First-principles data

Q: What does MACE-MPA-0 (machine-learned potential) give for Ge1 O4 Ti1 [F-43m]?
A: The unit cell volume is 554.7 Å³ and the number of atoms in the cell is 24.

Task: estimate the r2SCAN result for Os3 Pa2 Si1 [R-3m].
Answer: cell volume V (hexagonal axes) 312.7 Å³ and number of atoms in the cell 18

Q: What does PET-OMat-S (machine-learned potential) give for Co1 Pd6 Ta1 [P-6m2]?
A: The volume of the unit cell is 120.2 Å³ and the number of atoms in the cell is 8.

Task: estimate the OFR2 result for Ru2 V1 [Immm].
Answer: unit-cell volume (Z = 2) 80.36 Å³

Task: estimate the HSE06 result for Cs1 Hg1 Se3 Y1 [Cmcm].
Answer: unit cell volume (Z = 4) 772.0 Å³

Q: What does r2SCAN give for P2 Th1 [Pnma]?
A: The unit cell volume (Z = 4) is 264.1 Å³ and the volume per atom is 22.01 Å³.

Q: What does HSE06+D3(BJ) give for AgSb2F12 [P-1]?
A: The unit cell volume (15 atoms) is 220.1 Å³.

Task: estimate the r2SCAN+rVV10 result for CsAgCl2 [P4/nmm].
Answer: unit cell volume 243.7 Å³, number of atoms in the cell 8 and volume per atom 30.46 Å³

Task: estimate the r2SCAN result for spinel cadmium aluminum oxide [Fd-3m].
Answer: unit cell volume 587.4 Å³, number of atoms in the cell 56 and volume per atom 10.49 Å³

Q: What does PET-OMAD-S (machine-learned potential) give for Mo1 N5 Ti4 [C2/m]?
A: The volume of the conventional unit cell is 188.2 Å³ and the number of atoms in the cell is 20.

Task: estimate the r2SCAN result for Zn3SSe2 [I-4m2].
Answer: cell volume V (12 atoms) 257.5 Å³

Task: estimate the r2SCAN result for Au3 Ba1 Si1 [I4mm].
Answer: unit-cell volume 226.4 Å³, number of atoms in the cell 10 and volume per atom 22.64 Å³

Task: estimate the vdW-DF-cx result for Cr4 Se1 Te3 [P4mm] (remark: not the ground state).
Answer: conventional cell volume 168.2 Å³ and number of formula units Z 1

Task: estimate the r2SCAN+rVV10 result for Sc8Sb7Te [Fm-3m].
Answer: unit cell volume (Z = 4) 1609 Å³ and volume per atom 25.14 Å³

Q: What does rVV10 give for Bi3 Ge1 S7 Sb1 [P3m1]?
A: The volume of the unit cell (Z = 1) is 306.0 Å³.

Q: What does HSE06 give for Mn1 Nb1 Ta1 [Imma] (remark: doubtful: it relaxed to a cell whose proportions differ from the given one's by over 8%)?
A: The cell volume (Z = 4) is 203.0 Å³.

Task: estimate the r2SCAN result for Co1 Ir1 Ti2 [P4/mmm].
Answer: unit cell volume 57.04 Å³ and number of formula units Z 1

Task: estimate the PBEsol result for Ga1 Mg1 Pd2 [Fm-3m].
Answer: conventional cell volume 235.2 Å³ and number of atoms in the cell 16

Q: What does r2SCAN+U give for Hf1 O3 V1 [Pnma]?
A: The unit cell volume is 222.4 Å³ and the number of atoms in the cell is 20.

Q: What does PBEsol give for Al2 As3 Ga1 [Cmc2_1]?
A: The unit cell volume (Z = 4) is 546.7 Å³ and the volume per atom is 22.78 Å³.

Q: What does PBEsol give for Au1 Nb3 [Pm-3n]?
A: The volume of the conventional unit cell is 138.1 Å³, the number of formula units Z is 2 and the volume per atom is 17.26 Å³.

Q: What does MACE-MPA-0 (machine-learned potential) give for La2 Li1 Nb1 O6 [R3]?
A: The unit cell volume (hexagonal axes, Z = 3) is 398.3 Å³.

Task: estimate the r2SCAN result for Ag1 Pd3 Zr2 [P4mm].
Answer: volume of the conventional unit cell (Z = 1) 105.4 Å³

Q: What does r2SCAN+SOC give for Hf2 N5 Nb1 Ti2 [R-3m]?
A: The conventional cell volume (hexagonal axes) is 319.0 Å³ and the number of formula units Z is 3.